Simulation summary

Pb3Se4 (Pbam) / DFT-PBEsol (remark: doubtful: it relaxed to a cell whose proportions differ from the given one's by over 8%) / unit cell volume (14 atoms) 391.9 Å³